Computed values

Compound; Symmetry; Case; Method; DOS near EF (about ±0.2 eV) [states/eV per atom]; Mean Fermi speed [10⁵ m/s]; Strain energy [meV per atom]; Uniaxial stress (+ tensile, − compressive) [GPa]
BaNi3; R-3m; -1% uniaxial strain along [0001]; r²SCAN+rVV10; 0.790; 3.200; 0.737; -1.286